Compound  Symmetry  System  Method  Remark  Result
HfCl₂F₂  P2/c  -  r²SCAN+rVV10 shifted to the HSE06 gap  -  threshold energy for direct absorption of 1 per micrometer 5.99 eV; calculated offset of the absorption onset above the band gap 0.00 eV; threshold energy for direct absorption of 10 per micrometer 6.16 eV; direct optical absorption coefficient α at λ = 589 nm 0.00 per μm; η_max of an ideal 0.5 μm thick solar cell (direct transitions only) 0.0 %
V₂Ir₉Zn  P4/mmm  -  r2SCAN meta-GGA  -  E_f -0.38 eV atom⁻¹
pyrochlore Y₂Mn₂O₇  -  Va_Y migration, ion charge: 3, path: the easiest  HSE06 on a learned potential's paths  -  activation barrier for hopping 2.81 eV
Ca₂Ti₇O₁₆  R-3  at 300 K  r2SCAN meta-GGA  -  grain-interior phonon thermal conductivity parallel to a at 100 nm grain size 2.6 W/mK; κL ∥ b (within one 100 nm grain) 2.6 W/mK; lattice thermal conductivity along the c axis within a single 100 nm grain 3.4 W/mK
MoTe2  P-6m2  sheet, 2 layers  r²SCAN+rVV10  -  cleaving energy 0.37 J/m^2
NaCm(SeO₄)₂  P-1  -  r2SCAN meta-GGA  -  largest sphere-integrated spin magnetisation 6.46 μ_B
bcc Li(100)/tetragonal NbAs(001) stack  -  -  r²SCAN+rVV10  -  shortest nearest-neighbor distance across the interface 2.51 Å
Ti₂CoRhAs₂  Pm  -  r²SCAN shifted to the HSE06 gap  -  refractive index n along [010] at λ = 589 nm 5.23; refractive index na at 589 nm 5.27; refractive index at 589 nm normal to the ab plane 5.41
BaFeMo₂O₈  C2/m  -  r²SCAN+U  -  E_hull 39 meV/atom; crystal density 4.15 g/cm3
RbSbS₃  P2₁  -  HSE06 hybrid DFT  -  calculated minimum direct energy gap 2.53 eV
AlNbO₄  P2/c  -  r2SCAN meta-GGA  -  elastic stiffness C46 8.1 GPa
AuGaS₂  R-3m  at 600 K  r2SCAN meta-GGA  -  grain-interior phonon thermal conductivity parallel to a at 100 nm grain size 1.9 W/mK; κL ∥ b (within one 100 nm grain) 1.9 W/mK; lattice thermal conductivity along the c axis within a single 100 nm grain 3.5 W/mK
Ag2ReCl6  R-3  -  r²SCAN+rVV10  -  calculated minimum direct energy gap 1.62 eV; bandgap calculated with spin–orbit coupling (SOC) 1.32 eV
GdCo3Ga2  P6/mmm  -  r2SCAN meta-GGA  -  crystal density 8.76 g/cm3
SnS₂  R-3m  -  r²SCAN + SOC  -  ni at 900 K 2.1e+16 cm⁻³
Sr₂Pd₃AuSn₄  P-4m2  -  r2SCAN meta-GGA  -  Im ε_inter at ħω = 3 eV 4.8; Im ε_inter at ħω = 5 eV 6.5
PdTe₂  P-3m1  -  DFT-LDA  without LO-TO splitting  top zone-centre optical mode 189 1/cm
Pt₂AuZn  P4/mmm  -  r2SCAN meta-GGA  -  shear elastic modulus 49.0 GPa; Young's modulus of elasticity 136 GPa; Poisson's ratio σ 0.39; crystal density 17.8 g/cm3; bulk modulus B 200 GPa; AU 0.76
Li₅NbO₅  C2/m  -  HSE06 hybrid DFT  -  high-frequency dielectric constant 3.43; n 1.85; birefringence Δn 0.082; optical reflectivity at photon energies below Eg 0.089; electronic polarizability 11.3 Å³ per formula unit
ScRhSi2  Pnma  -  r²SCAN + SOC  The undoped crystal's own electrons and holes change the coefficient by 10 μV/K or more up to 10²¹ per cm³ at 300 K, up to 10²¹ at 600 K and up to 10²¹ at 900 K, and the second set's often at heavier doping and lower temperature too. Those values hang on the overlap, and on giving electrons and holes the same relaxation time. HSE06 gives these bands no gap  σaa/τ at zero doping and T = 300 K 100 ×10¹⁸ per Ω m s; σaa/τ at zero doping and T = 600 K 97 ×10¹⁸ per Ω m s; σaa/τ at zero doping and T = 900 K 92 ×10¹⁸ per Ω m s; undoped electrical conductivity over relaxation time along the b axis at 300 K 240 ×10¹⁸ per Ω m s; undoped electrical conductivity over relaxation time along the b axis at 600 K 240 ×10¹⁸ per Ω m s; undoped electrical conductivity over relaxation time along the b axis at 900 K 240 ×10¹⁸ per Ω m s
FeRuAl₂  P4/mmm  -  r²SCAN + SOC  -  MAE/V 1.58 MJ/m³; magnetic anisotropy energy (MAE) 0.51 meV per magnetic atom
TaW2Mo2  P4/nmm  (103) surface  r2SCAN meta-GGA  -  surface formation energy 3.63 J/m^2
Cu₂CdGeSe₃S  Cm  -  r²SCAN + SOC  The undoped crystal's own electrons and holes change the coefficient by 10 μV/K or more up to 10¹⁹ per cm³ at 600 K and up to 10²⁰ at 900 K, and the second set's often at heavier doping and lower temperature too. Those values, of which some even have their sign reversed, hang on the gap, and on giving electrons and holes the same relaxation time. r2SCAN usually makes a gap too narrow. HSE06 gives these bands a gap of 0.97 eV  Seebeck coefficient α (undoped, direction of maximum σ, T = 300 K) -330 μV/K; Seebeck coefficient α (undoped, direction of maximum σ, T = 600 K) -167 μV/K; Seebeck coefficient α (undoped, direction of maximum σ, T = 900 K) -117 μV/K; Seebeck coeff. (intrinsic, 2nd most conductive direction, 300 K) -379 μV/K; Seebeck coeff. (intrinsic, 2nd most conductive direction, 600 K) -169 μV/K; Seebeck coeff. (intrinsic, 2nd most conductive direction, 900 K) -111 μV/K
quartz-type GeO₂  -  defect pair of a vacant O site and Si on the Ge site  HSE06 hybrid DFT  Si_Ge–v_O(+2) may not be converged  E_bind for Si_Ge⁰ + Va_O⁺² → (Si_Ge-Va_O)⁺² (energy cost of separating the pair) -0.10 eV
Fm-3m KF(100) on Cmce BaSiN2(010)  -  -  r²SCAN+rVV10  -  W_sep 0.461 J/m^2; shortest nearest-neighbor distance across the interface 2.71 Å; interfacial dipole 0.00551 eV
β-CrAsO₄  -  at 600 K  r²SCAN+U  -  phonon thermal conductivity along the a axis 7.8 W/mK; κL along b 8.8 W/mK; κL,c 7.7 W/mK
NiPt₂Sn₄  C2/m  -  r2SCAN meta-GGA  -  mean Bader basin volume V_Bader of Ni 13.9 Å3; mean Bader basin volume V_Bader of Pt 23.5 Å3; mean Bader basin volume V_Bader of Sn 20.8 Å3
PdVTe₂  Pmna  -  r²SCAN+rVV10  -  mean Bader basin volume V_Bader of Pd 18.1 Å3; mean Bader basin volume V_Bader of V 12.0 Å3; mean Bader basin volume V_Bader of Te 32.1 Å3
Sr₅Zn₂In  I4/mcm  -  r2SCAN meta-GGA  -  smallest zinc–zinc separation d_min 2.44 Å; minimum Sr–Zn interatomic distance 3.42 Å; minimum Sr–In interatomic distance 3.54 Å
MgFe3(PO4)3  P1  -  r²SCAN+U  -  separation of the two highest valence bands in the VBM spin channel 0.33 eV
BiCu₃Se₄  I-42m  -  r2SCAN meta-GGA  -  ΔSC 0.025 meV; London magnetic penetration depth 89 nm; coherence length ξ 2000 nm; Sommerfeld constant γ including the electron-phonon factor (1 + λ) 14 mJ/(K² mol of formula units); total DOS at the Fermi level (both spins) 0.54 per eV per atom; plasma frequency 2.6 eV
CaMgAmNbO6  Pc  -  r2SCAN meta-GGA  -  m*h (20° off [101]) 3.4 m₀; m*h (15° off [10−1]) 5.5 m₀; hole eff. mass (b direction) 5.8 m₀